Q: What does PET-OMat-S (machine-learned potential) give for Sc3Al2N5 (Immm)?
A: The volume of the conventional unit cell is 207.0 Å³ and the number of formula units Z is 2.

Q: What does DFT-PBEsol give for In3AlN2As2 (Cm)?
A: The volume of the conventional unit cell is 312.1 Å³ and the number of atoms in the cell is 16.

Q: What does r2SCAN+rVV10 give for Tl2Tb2HfSe6 (C2/m)?
A: The volume of the conventional unit cell (Z = 2) is 648.1 Å³.

Q: What does optB88-vdW give for NbWTe4 (P-6m2)?
A: The volume of the conventional unit cell (6 atoms) is 168.0 Å³ and the volume per atom is 28.00 Å³.

Q: What does DFT-PBEsol give for TlNbF8 (Amm2)?
A: The volume of the conventional unit cell (Z = 2) is 274.8 Å³.

Task: estimate the HISS result for CsLiGeF6 (P312).
Answer: volume of the conventional unit cell (9 atoms) 152.2 Å³

Q: What does DFT-PBE give for Sc4N3F3 (C2)?
A: The volume of the conventional unit cell is 262.5 Å³, the number of formula units Z is 2 and the volume per atom is 13.12 Å³.

Q: What does DFT-PBEsol give for V2O2Se (I41md)?
A: The volume of the conventional unit cell is 286.5 Å³ and the number of atoms in the cell is 20.

Task: estimate the r2SCAN+U result for NiAlO2(OH)2 (Pmc21).
Answer: volume of the conventional unit cell (Z = 2) 121.0 Å³ and volume per atom 7.560 Å³

Q: What does DFT-PBEsol give for ferroelectric LN?
A: The volume of the conventional unit cell (hexagonal axes, 30 atoms) is 315.2 Å³ and the volume per atom is 10.51 Å³.

Q: What does DFT-r2SCAN give for NpPu2As2N2 (C2/m)?
A: The volume of the conventional unit cell is 275.7 Å³ and the number of formula units Z is 2.

Task: estimate the PBE+D3 result for Ag4CTe6O (P-62m).
Answer: volume of the conventional unit cell (Z = 1) 294.8 Å³

Task: estimate the DFT-PBEsol result for L12 Pt3Fe (remark: not the ground state).
Answer: volume of the conventional unit cell (4 atoms) 57.30 Å³

Task: estimate the r2SCAN+rVV10 result for TaNbB2O8 (I-4m2).
Answer: volume of the conventional unit cell 211.4 Å³ and number of atoms in the cell 24

Task: estimate the DFT-PBEsol result for AlIn3O6 (R3).
Answer: volume of the conventional unit cell (hexagonal axes) 347.0 Å³ and number of formula units Z 3

Q: What does rev-vdW-DF2 give for hafnium pentatelluride (Cmcm)?
A: The volume of the conventional unit cell (24 atoms) is 797.9 Å³.

Task: estimate the DFT-PBE result for AlSb (P-3m1).
Answer: volume of the conventional unit cell 120.6 Å³, number of formula units Z 2 and volume per atom 30.14 Å³

Task: estimate the r2SCAN+rVV10 result for CoGa2Se3 (P-3m1).
Answer: volume of the conventional unit cell 279.5 Å³, number of formula units Z 2 and volume per atom 23.29 Å³

Task: estimate the DFT-r2SCAN result for Hf3SnO8 (I-42m).
Answer: volume of the conventional unit cell (24 atoms) 269.3 Å³ and volume per atom 11.22 Å³

Task: estimate the r2SCAN+U result for AgCoF3 (C2/c).
Answer: volume of the conventional unit cell 250.4 Å³ and number of atoms in the cell 20

Q: What does MACE-MPA-0 (machine-learned potential) give for lithium hexafluoroarsenate(V) (R-3)?
A: The volume of the conventional unit cell (hexagonal axes) is 321.1 Å³ and the number of atoms in the cell is 24.

Task: estimate the PET-MAD-S 1.6 (machine-learned potential) result for Ti4WRu3 (P4/mmm).
Answer: volume of the conventional unit cell 119.1 Å³ and number of atoms in the cell 8

Task: estimate the DFT-r2SCAN result for BaCoRhP2 (I-4m2).
Answer: volume of the conventional unit cell 187.4 Å³, number of atoms in the cell 10 and volume per atom 18.74 Å³

Q: What does DFT-r2SCAN give for titanium (Im-3m)?
A: The volume of the conventional unit cell (2 atoms) is 34.43 Å³.